DFT results

r2SCAN+rVV10 run on PdSe1.5S0.5 [Pbca], substitutionally disordered alloy finished: average nearest-neighbor distance d(Pd–S) = 2.35 Å, average nearest-neighbor distance d(Pd–Se) = 2.45 Å, ⟨dNN(S–S)⟩ = 2.11 Å, average nearest-neighbor distance d(S–Se) = 2.25 Å, ⟨dNN(Se–Se)⟩ = 2.38 Å
r2SCAN+rVV10 run on Pb0.891Mg0.109S [Fm-3m], random alloy finished: average nearest-neighbor distance d(Pb–S) = 2.97 Å, average nearest-neighbor distance d(Mg–S) = 2.73 Å